We ran r2SCAN+U on AlFeAc2O6 (R32, no. 155) and found that its first-step weight loss due to O2 release is 3.8 %.